r²SCAN+rVV10 run on Ra-Ca-Bi compound RaCa5Bi4 (#164) finished: cell volume = 382.5 Å³, number of formula units Z = 1
r2SCAN run on barium molybdenum nitride Ba3MoN4 (#61) finished: cell volume = 1377 Å³, number of atoms in the cell = 64, volume per atom = 21.52 Å³
r²SCAN+rVV10 run on Ga4GeSb2Te (#121) finished: cell volume (16 atoms) = 437.0 Å³, volume per atom = 27.31 Å³
SevenNet-l3i5 (machine-learned potential) run on cadmium manganese zinc telluride CdMn2ZnTe4 (#160) finished: cell volume (hexagonal axes) = 779.0 Å³, number of formula units Z = 3